crystal	symmetry	functional	result
Ga3Al2As4P	R3m	PBE	unit-cell volume (hexagonal axes) 691.4 Å³; number of formula units Z 3
rhombohedral SnPb3Te4	R3m	PET-OMAD-S (machine-learned potential)	unit-cell volume (hexagonal axes, Z = 3) 789.3 Å³
Cd6InO8	Fm-3m	r2SCAN	unit-cell volume (60 atoms) 812.4 Å³
tetragonal Cs2KRbSe2	P-4m2	HISS	unit-cell volume (6 atoms) 273.0 Å³; volume per atom 45.50 Å³
Pb2HgSTe2	P3m1	PBEsol	unit-cell volume (Z = 1) 227.2 Å³
rhombohedral ScLiSSe	R3m	SevenNet-l3i5 (machine-learned potential)	unit-cell volume (hexagonal axes, Z = 3) 258.2 Å³
tetragonal MgCd2ZnTe4	P-42m	PBEsol	unit-cell volume 258.8 Å³; number of formula units Z 1
CuMgAlSe3	Cm	HSE06	unit-cell volume 280.9 Å³; number of formula units Z 2
tetragonal WRu2Ni	I4/mmm	LDA	unit-cell volume (8 atoms) 103.9 Å³
NaLiI6O16	P-4	PBE	unit-cell volume 394.7 Å³; number of atoms in the cell 24; volume per atom 16.45 Å³
LiY3Pd2Ag2	R-3m	SevenNet-0 (machine-learned potential)	unit-cell volume (hexagonal axes) 557.1 Å³; number of atoms in the cell 24
tetragonal Eu4Sb2O	I4/mmm	MACE-MPA-0 (machine-learned potential)	unit-cell volume 405.4 Å³; number of atoms in the cell 14
orthorhombic BaMgO2	Cmcm	PET-OMAD-S (machine-learned potential)	unit-cell volume 248.9 Å³; number of atoms in the cell 16; volume per atom 15.56 Å³
tetragonal Cu2AgAl3	P4/mmm	r2SCAN+rVV10	unit-cell volume 84.48 Å³; number of atoms in the cell 6; volume per atom 14.08 Å³
trigonal InGa2NAs2	P3m1	PBE+D3(BJ)	unit-cell volume 123.8 Å³; number of atoms in the cell 6
orthorhombic FeVSb2O8	Pmm2	r2SCAN+U	unit-cell volume (24 atoms) 265.4 Å³
Zn6SSeTe4	P3m1	r2SCAN+D3(BJ)-ATM	unit-cell volume (Z = 1) 308.4 Å³
orthorhombic WRu2Pt	Amm2	PET-OMat-S (machine-learned potential)	unit-cell volume (16 atoms) 236.9 Å³
monoclinic SiGe5P8	Pm	AM05	unit-cell volume (14 atoms) 315.2 Å³; volume per atom 22.52 Å³
rhombohedral Sr6Sb3Cl	R-3c	r2SCAN+rVV10	unit-cell volume (hexagonal axes, Z = 6) 2147 Å³
cubic zinc diselenide (ZnSe2)	Fm-3m	r2SCAN	unit-cell volume 256.5 Å³; number of atoms in the cell 12; volume per atom 21.38 Å³
cubic K2LiLuCl6	Fm-3m	r2SCAN+rVV10	unit-cell volume 1025 Å³; number of formula units Z 4; volume per atom 25.63 Å³
Ti3Mo3C2O4	P-3m1	PBEsol	unit-cell volume 120.9 Å³; number of atoms in the cell 12; volume per atom 10.08 Å³
orthorhombic aluminum telluride (Al2Te3)	Pmmn	optB86b-vdW	unit-cell volume (10 atoms) 327.2 Å³
tetragonal Zr2RhPt3Si4	P-4m2	r2SCAN	unit-cell volume (Z = 1) 159.1 Å³
double perovskite cesium sodium indium chloride	-	AM05	unit-cell volume (Z = 4) 1214 Å³
cubic GdIr2	Fd-3m	r2SCAN+D4	unit-cell volume 429.1 Å³; number of atoms in the cell 24
tetragonal PtHg	P4/mmm	MS2	unit-cell volume (2 atoms) 34.10 Å³
L12 PdCu3	Pm-3m	PBE0	unit-cell volume 51.16 Å³; number of atoms in the cell 4
rhombohedral Sc2AsTe	R-3m	r2SCAN	unit-cell volume (hexagonal axes, Z = 3) 275.2 Å³
monoclinic K2Nb3O5Cl7	C2/c	r2SCAN	unit-cell volume 1534 Å³; number of formula units Z 4; volume per atom 22.56 Å³
monoclinic ZrMoO5	C2/c	r2SCANh	unit-cell volume 460.3 Å³; number of formula units Z 4